crystal  symmetry  case  functional  remark  result
ZrAgGa  No. 187  -  LDA  -  mean atomic volume 17.4 A^3/atom
InHf<sub>3</sub>N<sub>2</sub>  No. 194  -  r²SCAN  -  modulus of rigidity 117 GPa; Young's modulus of elasticity 290 GPa; transverse contraction ratio 0.24; volumetric mass density 12.5 g/cm³; bulk modulus B 183 GPa; A^U 0.11
ZnB2Se4  Pc  -  r²SCAN+rVV10  -  bulk modulus K 70 GPa
K<sub>2</sub>Y<sub>4</sub>Cu<sub>4</sub>Se<sub>9</sub>  No. 12  for T = 300 K  r²SCAN  -  median velocity of phonons carrying heat along the best-conducting direction 1.6 km/s; median lifetime of heat-carrying phonons along the direction of highest thermal conductivity 8.7 ps
BaAgAmSe<sub>3</sub>  No. 63  -  r²SCAN+rVV10  -  Ag 4d orbital occupancy per atom 9.8; occupied Ag 4d band center relative to the Fermi level -4.25 eV; Ba 5p orbital occupancy per atom 6.0; occupied Ba 5p band center relative to the Fermi level -13.13 eV; Am 6d orbital occupancy per atom 2.1; Am 5f orbital occupancy per atom 6.5
LiFeBO<sub>3</sub>  No. 1  -  r²SCAN+U  -  onset of opposite-spin states below the top of the valence band 0.03 eV; opposite-spin conduction band edge above the CBM 0.06 eV
Ca3SbN  P63/mmc  -  r²SCAN  -  convex hull distance ΔE<sub>hull</sub> 70 meV/atom; atomisation energy per atom 3.95 eV atom⁻¹; volumetric mass density 3.53 g/cm³; heat of formation with spin-orbit effects included -1.228 eV atom⁻¹
4H-silicon carbide  No. 186  O–H defect pair (O<sub>C</sub>–H<sub>i</sub>)  r²SCAN  -  metastable (3+/2+) triple donor level above the valence band 0.99 eV; metastable (+/0) donor level above the valence band 2.44 eV; metastable (0/-) acceptor level above the valence band 2.60 eV
glassy Al<sub>40</sub>O<sub>60</sub>  -  Ir-for-Al substitution, arithmetic mean over sites  HSE06  this method failed its lab check; a learned potential made the glass  U_eff (q = +1) 1.29 eV; U_eff (q = 0) 1.61 eV; U_eff (q = -1) 0.57 eV
Li<sub>3</sub>Pb<sub>2</sub>NpS<sub>6</sub>  No. 12  -  r²SCAN shifted to the HSE06 gap  -  calculated energy difference ΔE (absorption onset minus band gap) 0.11 eV; optical absorption edge at 10 μm⁻¹ (direct transitions only) 2.19 eV; direct absorption coefficient at 589 nm 6.3 per μm; theoretical maximum power conversion efficiency of a 0.5 μm thick solar cell from direct absorption 28.1 %
Tb2FeNiC2  P42/mcm  -  r²SCAN  -  mean atomic volume 15.5 A^3/atom
C<sub>5</sub>H<sub>10</sub>N<sub>2</sub>O  No. 9  -  r²SCAN+rVV10  -  EFG V<sub>zz</sub> (O) -10.4 ×10²¹ V/m²; O-site field-gradient asymmetry parameter 0.94; magnitude of the O quadrupole coupling constant 6.41 MHz; position of the highest-frequency peak in the oxygen NQR spectrum 1.71 MHz
Pd<sub>3</sub>CoPtNi<sub>5</sub>  No. 6  -  PBEsol  -  density of states N(E) averaged over approximately E<sub>F</sub> ± 0.2 eV 1.424 states/eV per atom; spin polarization near the Fermi level -65.56 %; largest atomic spin magnetic moment 1.876 Bohr magnetons
film of Sc<sub>3</sub>In on AlN(000-1)  -  -  r²SCAN with HSE06 band edges  this method failed its lab check  electron Schottky barrier 0.78 eV; hole Schottky barrier 4.83 eV
VBO<sub>4</sub>  No. 2  -  r²SCAN  -  energy separation between the two highest valence bands 0.04 eV
Ca<sub>2</sub>ScIn<sub>3</sub>  No. 65  -  r²SCAN  -  absorption cross section per particle volume (C<sub>abs</sub>/V) for a small sphere immersed in water, 400 to 700 nm 17 μm²/μm³; absorption cross section per particle volume (C<sub>abs</sub>/V) for a small sphere immersed in water, 700 to 1350 nm 6.3 μm²/μm³